Zr6Co2N (C2/m) was studied in r2SCAN, harmonic, at constant volume, where its harmonic heat capacity at 298 K by r2SCAN equals 206.1 J/(mol K).

Within r2SCAN, harmonic, at constant volume, ZnAl₃ZrN₅ (R3m) is found to have a harmonic heat capacity at 298 K by r2SCAN of 168 J/(mol K).

TaNiGa (F-43m) (element: Ni) was studied in r2SCAN, harmonic, at constant volume, where its harmonic heat capacity at 298 K by r2SCAN equals 69.0 J/(mol K).

Within r2SCAN, harmonic, at constant volume, Ta5N6 (P63/mcm) is found to have a harmonic heat capacity at 298 K by r2SCAN of 202 J/(mol K).